Calculated properties

At the MACE-MPA-0 (machine-learned potential) level, TaCu3 (Pmmn) shows a mean atomic volume of 13 A^3/atom.
At the r²SCAN level, RbPdF4 (C2/c) shows a maximum local spin magnetic moment μ_spin within a sphere of 0.52 Bohr magnetons and an energy of the most stable non-altermagnetic spin configuration with respect to the most stable altermagnetic one of -0.2 meV per magnetic atom.
At the r²SCAN level, Sr5Ca3 (P4/mmm) shows a shear modulus G of 5.8 GPa, a Young's modulus of elasticity of 15.3 GPa, a lateral contraction ratio ν of 0.31, a mass density of 2.25 g/cc, a bulk modulus of 13.5 GPa and an AU of 2.6.
According to r²SCAN+rVV10, Ba3CaTe4 (Cmmm) has a hull distance of 35 meV atom⁻¹, a cohesive energy of the solid of 4.40 eV atom⁻¹, a mass density of 4.95 g/cc and a formation energy per atom including spin-orbit coupling of -2.025 eV atom⁻¹.